r2SCAN run on rhombohedral LiScSe2 in R-3m finished: conventional cell volume (hexagonal axes) = 247.7 Å³, number of atoms in the cell = 12
SevenNet-l3i5 (machine-learned potential) run on K2NiF4-type Ba2ZrO4 finished: conventional cell volume = 245.7 Å³, number of formula units Z = 2
HSE12s run on orthorhombic SrNiSi3 in Fmm2 finished: conventional cell volume (20 atoms) = 336.4 Å³, volume per atom = 16.82 Å³
PBE run on alpha-quartz SiO2 in P3121 finished: conventional cell volume = 120.9 Å³, number of atoms in the cell = 9
r2SCAN run on cubic Ag3Ge5As6 in I-43m finished: conventional cell volume = 1234 Å³, number of formula units Z = 4, volume per atom = 22.03 Å³
r2SCAN+rVV10 run on Li2SnF6 in P-31m finished: conventional cell volume = 94.05 Å³, number of formula units Z = 1, volume per atom = 10.45 Å³
r2SCAN+rVV10 run on monoclinic Rh5As4P in P21/c finished: conventional cell volume = 345.6 Å³, number of formula units Z = 2
r2SCAN+U+rVV10 run on WOI3 in P42/mnm finished: conventional cell volume = 609.8 Å³, number of formula units Z = 4, volume per atom = 30.49 Å³